Computed values

Ta2SeS2 (P21/m) was studied in r2SCAN meta-GGA, where its plasma frequency ω$_{p}$ equals 2.05 eV, its √⟨v_F²⟩ equals 2.69 ×10⁵ m/s, its ρλ equals 38.1 ×10⁻¹⁶ Ω m², its minimum plasma frequency equals 0.73 eV, its maximum plasma energy ħω_p equals 2.92 eV and its resistivity–mean free path product along the best axis equals 21.6 ×10⁻¹⁶ Ω m².
ZrAlB$_{4}$ (P6/mmm) was studied in r2SCAN meta-GGA, where its plasma frequency ω$_{p}$ equals 5.41 eV, its √⟨v_F²⟩ equals 7.56 ×10⁵ m/s, its ρλ equals 13.6 ×10⁻¹⁶ Ω m², its minimum plasma frequency equals 5.31 eV, its maximum plasma energy ħω_p equals 5.46 eV and its resistivity–mean free path product along the best axis equals 12.7 ×10⁻¹⁶ Ω m².
V4ZnInC2 (P-6m2) was studied in r2SCAN meta-GGA, where its plasma frequency ω$_{p}$ equals 2.76 eV, its √⟨v_F²⟩ equals 2.84 ×10⁵ m/s, its ρλ equals 19.9 ×10⁻¹⁶ Ω m², its minimum plasma frequency equals 2.44 eV, its maximum plasma energy ħω_p equals 2.90 eV and its resistivity–mean free path product along the best axis equals 17.9 ×10⁻¹⁶ Ω m².
Sc$_{3}$HfRh$_{4}$ (R-3m) was studied in r2SCAN meta-GGA, where its plasma frequency ω$_{p}$ equals 5.05 eV, its √⟨v_F²⟩ equals 5.06 ×10⁵ m/s, its ρλ equals 10.8 ×10⁻¹⁶ Ω m², its minimum plasma frequency equals 4.98 eV, its maximum plasma energy ħω_p equals 5.08 eV and its resistivity–mean free path product along the best axis equals 10.6 ×10⁻¹⁶ Ω m².